{"formula": "ScCu2GaO4", "sg": "P-3m1", "xc": "r²SCAN", "cell volume V [Å³]": 94.45, "number of formula units Z": 1}
{"formula": "AlLiO4Zn2", "sg": "I-42m", "xc": "r²SCAN", "volume of the unit cell (16 atoms) [Å³]": 174.4}
{"formula": "AgZr2", "sg": "Fd-3m", "xc": "MACE-MPA-0 (machine-learned potential)", "unit cell volume (96 atoms) [Å³]": 2065, "volume per atom [Å³]": 21.51}
{"formula": "C2La2Sb", "sg": "C2/m", "xc": "r²SCAN", "conventional cell volume (Z = 2) [Å³]": 242.2}
{"formula": "YGaAl", "sg": "P-6m2", "xc": "r²SCAN", "conventional cell volume (Z = 1) [Å³]": 64.17}
{"formula": "H2NbSe6Ta", "sg": "R3", "xc": "PBE+D3(BJ)", "conventional cell volume (hexagonal axes, 30 atoms) [Å³]": 555.4, "volume per atom [Å³]": 18.51}
{"formula": "Ag2F6Hf", "sg": "P-62m", "xc": "r²SCAN", "volume of the conventional unit cell [Å³]": 111.5, "number of atoms in the cell": 9}
{"formula": "CoFe", "sg": "Cmmm", "xc": "GGA-PBEsol", "unit cell volume (Z = 2) [Å³]": 43.53, "volume per atom [Å³]": 10.88}